Computed values

AFQMC on cohesion (against r²SCAN) predicts that wolframite-type ScNbO4 [P2/c] has a cohesive energy correction ΔE_coh from AFQMC of 0.03 eV/atom.
AFQMC on cohesion (against r²SCAN) gives WBe₃N₄ [I4̄2m, No. 121] a cohesive energy correction ΔE_coh from AFQMC of 0.01 eV/atom.